Simulation summary

| Formula | Space group | Method | Theoretical band gap Eg [eV] |
|---|---|---|---|
| Sr3AlN3 | P63/m | HSE06 | 1.4 |
| NbRuRhAl | P4mm | vdW-DF3-opt2 | 0.0 |
| ordered Ba0.5Sr0.5Al2S2Se2 | C222 | HSE06 | 4.4 |
| Hf4MnFe3 | P4/mmm | optPBE-vdW | 0.0 |